Simulation summary

Q: What does PET-OMat-S (machine-learned potential) give for Au$_3$Ag [Pmm2]?
A: The volume of the unit cell is 71.69 Å³, the number of formula units Z is 1 and the volume per atom is 17.92 Å³.

Task: estimate the PBEsol result for HfMo$_2$NbN$_4$ [Pmm2].
Answer: unit-cell volume 82.65 Å³ and number of atoms in the cell 8

Task: estimate the r2SCAN result for NaVTeO$_6$ [Imma].
Answer: unit cell volume (Z = 4) 495.7 Å³ and volume per atom 13.77 Å³

Task: estimate the r²SCAN+rVV10 result for Ba$_3$Bi$_4$O [P2$_1$/c].
Answer: conventional cell volume 1137 Å³ and number of formula units Z 4